DFT results

Calculations on Y4ZnAl [P4/mmm] with r2SCAN yield a unit cell volume of 161.3 Å³, a number of formula units Z of 1 and a volume per atom of 26.88 Å³.
Calculations on Cu3Sn [Pmmn] with MACE-MPA-0 (machine-learned potential) yield a unit cell volume (Z = 2) of 115.4 Å³.
With PBE, we obtain for TiNbN2 [P-6m2] a unit cell volume of 40.62 Å³ and a number of formula units Z of 1.
With SevenNet-0 (machine-learned potential), we obtain for Fe5Co [P2/m] a unit cell volume of 67.92 Å³, a number of atoms in the cell of 6 and a volume per atom of 11.32 Å³.
Calculations on chromium diantimonide [Fdd2] with PBE yield a unit cell volume (24 atoms) of 553.1 Å³.
With r2SCAN, we obtain for PbSi2O6 [C2] a unit cell volume (18 atoms) of 256.1 Å³.
With r2SCAN, we obtain for Ag3InCl6 [P21/c] a unit cell volume (Z = 2) of 461.8 Å³.
With PBEsol, we obtain for V2IrB2 [P4/mbm] a unit cell volume (Z = 2) of 101.0 Å³.